Computed values

IrNiGe2 (Pmc2_1) by DFT-r2SCAN -> interband ε2 (3 eV) 17, interband ε2 (5 eV) 12
Ba2CuGe2O7 (P-421m) by DFT-r2SCAN -> bulk modulus 83 GPa
Hf2TaSSe5, sheet by HISS -> work function 4.97 eV
InAu2Pd (I-4m2) by LAK -> volume 19.0 Å³/atom
Ga5PdLa (P4/mmm) by DFT-PBEsol -> phonon-limited resistivity at 300 K 25.4 μΩ cm
TiMnAl2 (P4/mmm) by DFT-r2SCAN -> net moment 0.77 μB/atom
Ta(110)/CaO(001) interface by r2SCAN+rVV10 -> spacing 2.50 Å
P-4m2 InGaSb2(001) [zincblende (100)] on an I-42d AgInTe2(001) substrate, coincidence cell 4 by r2SCAN+rVV10 -> shortest distance across 2.72 Å
Ag2EuBaTe2F2 (P4mm) by r2SCAN shifted to the HSE06 gap -> refractive index at 589 nm (across c) 2.51, refractive index at 589 nm (along c) 2.48
Ge7Si5C2 (R3m) by DFT-PBEsol -> lowest optical phonon at the zone centre (negative if imaginary) 42.50 cm⁻¹
Zn2FeP2O8 (P-1) by r2SCAN+U -> isochoric specific heat at 298 K 0.586 J/(g K)
Sb4S5Cl2 (Pnma) by r2SCAN+rVV10 -> bulk modulus 20 GPa
Zr_Pt at the PtSi(110)/Si0.5Ge0.5(111) interface, 1.25×10¹⁴ cm⁻² by DFT-HSE06 (remark: another sort of site lies lower; an idealized interface; the same calculation in r2SCAN failed its lab check) -> segregation energy (from the interior of PtSi) -0.76 eV
NiZr3S (Pnma) by DFT-r2SCAN -> plasma frequency 2.65 eV, rms Fermi velocity 2.60 ×10⁵ m/s, resistivity times mean free path 19.1 ×10⁻¹⁶ Ω m², lowest plasma frequency 1.51 eV, highest plasma frequency 3.72 eV, resistivity times mean free path along best axis 10.4 ×10⁻¹⁶ Ω m²
VAsO4 (Pnna) by DFT-r2SCAN -> volume 11.9 Å³/atom
WTlNaF6 (P-31c) by DFT-HSE06 -> sizes of the largest moments within atomic spheres (W) 0.95 μB
SnPb3Mg2S6 (P3m1) by DFT (LDA) -> density of states within about 0.4 eV of the Fermi level 0.049 states/eV per atom
InTlGeCl6 (P312) by r2SCAN+rVV10 shifted to the HSE06 gap -> onset of direct absorption at 1 per μm 3.95 eV, calculated onset above band gap 0.38 eV, onset of direct absorption at 10 per μm 4.68 eV, direct absorption at 589 nm 0.00 per μm, efficiency of an ideal solar cell 0.5 μm thick by direct absorption 0.0 %
Co2Sc2Si (Immm) by DFT-r2SCAN -> elastic constant (C11) 201 GPa, elastic constant (C12) 103 GPa, elastic constant (C13) 82.6 GPa, elastic constant (C22) 271 GPa, elastic constant (C23) 63.0 GPa, elastic constant (C33) 171 GPa
La4CoCu2 (C2/m) by DFT-r2SCAN -> net moment 0.03 μB/atom
Cd2GeSe4 (I-4) by r2SCAN with spin–orbit coupling -> valence split off energy 0.36 eV, valence spin splitting 0.00 meV, valence spin splitting coefficient α 0.07 eV Å, conduction spin splitting 0.00 meV, conduction spin splitting coefficient α 0.06 eV Å
Zn3RhHf4 (P4/mmm) by DFT-r2SCAN -> volume 17.5 Å³/atom
Al0.125Ga0.875N/In0.1875Al0.8125N on GaN(0001) by HSE06 with spin–orbit coupling -> electron barrier from the first layer into the second 0.158 eV, calculated first layer's gap 3.47 eV, calculated second layer's gap 3.67 eV
Sn9Ag2Ba3 (Immm) by DFT-r2SCAN -> electrons per atom (filled shells, Ba 5p) 6.0, band centre from the Fermi level (filled shells, Ba 5p) -14.47 eV, electrons per atom (filled shells, Ag 4d) 9.8, band centre from the Fermi level (filled shells, Ag 4d) -5.12 eV, electrons per atom (filled shells, Sn 5s) 1.6, band centre from the Fermi level (filled shells, Sn 5s) -7.28 eV